Computed values

At the r2SCAN+rVV10 level, Rb4TlBr6 (space group P4/mnc) shows an electric field gradient V$_{zz}$ at Rb of -1.82 ×10²¹ V/m², an EFG asymmetry (Rb) of 0.27, an unsigned quadrupole coupling constant (QCC) of Rb of 5.87 MHz, a max. NQR freq. (Rb) of 2.97 MHz, an electric field gradient V$_{zz}$ at Tl of -21.8 ×10²¹ V/m² and an EFG asymmetry (Tl) of 0.00.
At the DFT-r2SCAN level, tetragonal ZnCrN$_2$ (zinc chromium nitride) (space group #122) shows an electric field gradient V$_{zz}$ at Zn of 1.22 ×10²¹ V/m², an EFG asymmetry (Zn) of 0.00, an unsigned quadrupole coupling constant (QCC) of Zn of 3.60 MHz, a max. NQR freq. (Zn) of 1.08 MHz, an electric field gradient V$_{zz}$ at Cr of -2.06 ×10²¹ V/m² and an EFG asymmetry (Cr) of 0.00.
At the DFT-r2SCAN level, orthorhombic Ca$_2$Ir$_2$B (calcium iridium boride) (space group #71) shows an electric field gradient V$_{zz}$ at Ca of -5.02 ×10²¹ V/m², an EFG asymmetry (Ca) of 0.43, an unsigned quadrupole coupling constant (QCC) of Ca of 4.95 MHz, a max. NQR freq. (Ca) of 1.04 MHz and an electric field gradient V$_{zz}$ at B of 2.09 ×10²¹ V/m².
According to r2SCAN+rVV10, Rb4SiTe4 (space group P42/nmc) has an electric field gradient V$_{zz}$ at Rb of -2.27 ×10²¹ V/m², an EFG asymmetry (Rb) of 0.93, an unsigned quadrupole coupling constant (QCC) of Rb of 7.31 MHz, a max. NQR freq. (Rb) of 4.15 MHz, an electric field gradient V$_{zz}$ at Si of 0.35 ×10²¹ V/m² and an EFG asymmetry (Si) of 0.00.
At the r2SCAN+rVV10 level, monoclinic K$_3$TeI$_7$ (space group #8) shows an electric field gradient V$_{zz}$ at Te of -16.3 ×10²¹ V/m² and an EFG asymmetry (Te) of 0.07.
At the DFT-r2SCAN level, monoclinic intermetallic Ag$_6$ZnAl$_5$ (space group #12) shows an electric field gradient V$_{zz}$ at Zn of 0.60 ×10²¹ V/m², an EFG asymmetry (Zn) of 0.28, an unsigned quadrupole coupling constant (QCC) of Zn of 1.76 MHz and a max. NQR freq. (Zn) of 0.521 MHz.
At the r2SCAN+rVV10 level, monoclinic Rb$_3$Y$_2$ZrS$_6$ (rubidium yttrium zirconium sulfide) (space group #12) shows an electric field gradient V$_{zz}$ at Y of 1.35 ×10²¹ V/m², an EFG asymmetry (Y) of 0.05, an electric field gradient V$_{zz}$ at Zr of 0.39 ×10²¹ V/m², an EFG asymmetry (Zr) of 0.22, an unsigned quadrupole coupling constant (QCC) of Zr of 1.65 MHz and a max. NQR freq. (Zr) of 0.491 MHz.
At the DFT-r2SCAN level, orthorhombic intermetallic BaPd$_3$Al$_5$ (space group #63) shows an electric field gradient V$_{zz}$ at Ba of 1.43 ×10²¹ V/m², an EFG asymmetry (Ba) of 0.57, an unsigned quadrupole coupling constant (QCC) of Ba of 8.17 MHz and a max. NQR freq. (Ba) of 4.30 MHz.
According to DFT-r2SCAN, A15 W$_3$Si (space group #223) has an electric field gradient V$_{zz}$ at W of -6.95 ×10²¹ V/m², an EFG asymmetry (W) of 0.00 and an electric field gradient V$_{zz}$ at Si of 0.00 ×10²¹ V/m².
At the DFT-r2SCAN level, tetragonal intermetallic Fe$_2$NiRh (space group #139) shows an electric field gradient V$_{zz}$ at Fe of -0.51 ×10²¹ V/m², an EFG asymmetry (Fe) of 0.00, an electric field gradient V$_{zz}$ at Ni of -1.50 ×10²¹ V/m², an EFG asymmetry (Ni) of 0.00, an unsigned quadrupole coupling constant (QCC) of Ni of 5.89 MHz and a max. NQR freq. (Ni) of 2.94 MHz.
At the r2SCAN+rVV10 level, orthorhombic intermetallic MgBi$_2$ (space group #63) shows an electric field gradient V$_{zz}$ at Mg of -0.91 ×10²¹ V/m², an EFG asymmetry (Mg) of 0.89, an unsigned quadrupole coupling constant (QCC) of Mg of 4.39 MHz and a max. NQR freq. (Mg) of 1.18 MHz.
According to DFT-r2SCAN, monoclinic NaScCr$_2$O$_8$·2H$_2$O (space group #15) has an electric field gradient V$_{zz}$ at Na of -0.17 ×10²¹ V/m², an EFG asymmetry (Na) of 0.74, an unsigned quadrupole coupling constant (QCC) of Na of 0.427 MHz, a max. NQR freq. (Na) of 0.232 MHz, an electric field gradient V$_{zz}$ at Sc of 0.53 ×10²¹ V/m² and an EFG asymmetry (Sc) of 0.56.
According to r2SCAN+rVV10, rhombohedral Y$_2$InS (yttrium indium sulfide) (space group #166) has an electric field gradient V$_{zz}$ at S of -0.42 ×10²¹ V/m², an EFG asymmetry (S) of 0.00, an unsigned quadrupole coupling constant (QCC) of S of 0.702 MHz and a max. NQR freq. (S) of 0.351 MHz.
According to r2SCAN+rVV10, monoclinic Sr$_4$PdBi$_2$Sb$_2$ (strontium palladium bismuth antimonide) (space group #12) has an electric field gradient V$_{zz}$ at Sr of 4.76 ×10²¹ V/m², an EFG asymmetry (Sr) of 0.72, an unsigned quadrupole coupling constant (QCC) of Sr of 35.1 MHz, a max. NQR freq. (Sr) of 5.60 MHz, an electric field gradient V$_{zz}$ at Pd of -20.6 ×10²¹ V/m² and an EFG asymmetry (Pd) of 0.29.
At the DFT-r2SCAN level, rhombohedral Y$_8$C$_3$OS$_3$ (space group #166) shows an electric field gradient V$_{zz}$ at C of -0.42 ×10²¹ V/m², an EFG asymmetry (C) of 0.70, an electric field gradient V$_{zz}$ at O of -0.07 ×10²¹ V/m², an EFG asymmetry (O) of 0.00, an unsigned quadrupole coupling constant (QCC) of O of 0.046 MHz and a max. NQR freq. (O) of 0.014 MHz.
At the r2SCAN+U+rVV10 level, Ag3NiBr8 (space group C2/m) shows an electric field gradient V$_{zz}$ at Ni of 4.59 ×10²¹ V/m², an EFG asymmetry (Ni) of 0.08, an unsigned quadrupole coupling constant (QCC) of Ni of 18.0 MHz and a max. NQR freq. (Ni) of 9.00 MHz.
According to r2SCAN+U, orthorhombic CaW$_2$O$_2$(PO$_4$)$_2$ (space group #70) has an electric field gradient V$_{zz}$ at Ca of -1.05 ×10²¹ V/m², an EFG asymmetry (Ca) of 0.91, an unsigned quadrupole coupling constant (QCC) of Ca of 1.04 MHz, a max. NQR freq. (Ca) of 0.203 MHz, an electric field gradient V$_{zz}$ at W of -66.1 ×10²¹ V/m² and an EFG asymmetry (W) of 0.27.
At the DFT-r2SCAN level, cubic intermetallic YZrCo$_4$ (space group #216) shows an electric field gradient V$_{zz}$ at Y of 0.00 ×10²¹ V/m², an electric field gradient V$_{zz}$ at Zr of 0.00 ×10²¹ V/m², an electric field gradient V$_{zz}$ at Co of -4.46 ×10²¹ V/m², an EFG asymmetry (Co) of 0.00, an unsigned quadrupole coupling constant (QCC) of Co of 45.3 MHz and a max. NQR freq. (Co) of 9.70 MHz.
At the r2SCAN+U+rVV10 level, monoclinic CuCd$_3$Cl$_8$ (copper cadmium chloride) (space group #12) shows an electric field gradient V$_{zz}$ at Cu of 20.4 ×10²¹ V/m², an EFG asymmetry (Cu) of 0.06, an unsigned quadrupole coupling constant (QCC) of Cu of 108 MHz and a max. NQR freq. (Cu) of 54.3 MHz.
At the DFT-r2SCAN level, orthorhombic intermetallic Sc$_3$Pd$_2$Al$_9$ (space group #71) shows an electric field gradient V$_{zz}$ at Pd of -5.00 ×10²¹ V/m², an EFG asymmetry (Pd) of 0.78, an unsigned quadrupole coupling constant (QCC) of Pd of 79.8 MHz and a max. NQR freq. (Pd) of 21.9 MHz.
According to DFT-r2SCAN, tetragonal intermetallic Rh$_2$CrSn (space group #139) has an electric field gradient V$_{zz}$ at Rh of 1.96 ×10²¹ V/m², an EFG asymmetry (Rh) of 0.00, an electric field gradient V$_{zz}$ at Cr of 0.52 ×10²¹ V/m², an EFG asymmetry (Cr) of 0.00, an unsigned quadrupole coupling constant (QCC) of Cr of 1.88 MHz and a max. NQR freq. (Cr) of 0.941 MHz.
According to DFT-r2SCAN, La5AuSi2 (space group I4/mcm) has an electric field gradient V$_{zz}$ at Si of 2.19 ×10²¹ V/m² and an EFG asymmetry (Si) of 0.50.
According to DFT-r2SCAN, tetragonal intermetallic SrAg$_6$Al$_2$ (space group #123) has an electric field gradient V$_{zz}$ at Sr of 0.30 ×10²¹ V/m², an EFG asymmetry (Sr) of 0.00, an unsigned quadrupole coupling constant (QCC) of Sr of 2.22 MHz, a max. NQR freq. (Sr) of 0.370 MHz, an electric field gradient V$_{zz}$ at Al of -0.28 ×10²¹ V/m² and an EFG asymmetry (Al) of 0.00.
According to DFT-r2SCAN, orthorhombic Pd$_2$ZrSi (palladium zirconium silicide) (space group #63) has an electric field gradient V$_{zz}$ at Pd of 3.48 ×10²¹ V/m², an EFG asymmetry (Pd) of 0.83, an unsigned quadrupole coupling constant (QCC) of Pd of 55.5 MHz, a max. NQR freq. (Pd) of 15.1 MHz, an electric field gradient V$_{zz}$ at Zr of 3.72 ×10²¹ V/m² and an EFG asymmetry (Zr) of 0.43.